| Compound | Symmetry | Theory | Remark | Result |
|---|---|---|---|---|
| LuGaAs₂ | P3m1 | r2SCAN+rVV10 | - | unit-cell volume 93.88 Å³; number of formula units Z 1 |
| ordered BaHf₀.₃₇₅Zr₀.₆₂₅O₃ | R3̄m | HSEsol | - | unit cell volume (hexagonal axes, 120 atoms) 1721 Å³ |
| HfZr₂As₄ | I4̄2d | r2SCAN | - | cell volume (28 atoms) 540.6 Å³; volume per atom 19.31 Å³ |
| KAgSe | P6₃/mmc | PET-MAD-S 1.6 (machine-learned potential) | - | conventional cell volume 164.9 Å³; number of formula units Z 2 |
| MgCd₁₁Zn₁₁BeO₂₄ | P1 | B3LYP | - | unit-cell volume (48 atoms) 677.3 Å³ |
| Al₂S₂Te | I4₁md | PET-OMAD-S (machine-learned potential) | - | cell volume V (Z = 4) 498.3 Å³ |
| Ti2CuAl3 | P63/mmc | r2SCAN | doubtful | conventional cell volume (12 atoms) 181.1 Å³ |
| ZrIn₃ | I4/mmm | LDA | - | unit cell volume 167.5 Å³; number of atoms in the cell 8 |